First-principles data

PET-OMat-S (machine-learned potential) run on CoAuIn (space group Imma) finished: unit cell volume (Z = 4) = 226.0 Å³
MS2 run on huntite-type YAl₃(BO₃)₄ finished: unit cell volume (hexagonal axes, Z = 3) = 537.6 Å³, volume per atom = 8.960 Å³
DFT-LDA run on CsCu₃SSe (space group P3m1) finished: unit cell volume = 155.0 Å³, number of formula units Z = 1
DFT (PBEsol) run on Au5AgGa (space group P4/mmm) finished: unit cell volume = 122.5 Å³, number of atoms in the cell = 7
r2SCAN meta-GGA run on UNCl (space group P4/nmm) finished: unit cell volume (6 atoms) = 108.8 Å³, volume per atom = 18.14 Å³
PET-OMat-S (machine-learned potential) run on Ga₄AlB₃N₈ (space group Pmm2) finished: unit cell volume = 147.7 Å³, number of formula units Z = 1
PET-MAD-S 1.6 (machine-learned potential) run on Sc₂ZnAl₃ (space group R3̄m) finished: unit cell volume (hexagonal axes, Z = 3) = 312.2 Å³
r2SCAN meta-GGA run on YAlTiO₅ (space group C2/c) finished: unit cell volume (32 atoms) = 373.1 Å³
PET-OMAD-S (machine-learned potential) run on Cu₂ZnPbS₄ (space group Pmn2₁) finished: unit cell volume (16 atoms) = 322.3 Å³
r2SCAN meta-GGA run on double perovskite Sc₂MnNiO₆ (remark: not the ground state) finished: unit cell volume = 195.6 Å³, number of atoms in the cell = 20, volume per atom = 9.779 Å³
DFT (PBEsol) run on SrMo₄W₂S₈ (space group P1̄) finished: unit cell volume = 275.5 Å³, number of formula units Z = 1, volume per atom = 18.37 Å³
DFT (PBEsol) run on Au3PS4 (space group I-42m) finished: unit cell volume (16 atoms) = 326.7 Å³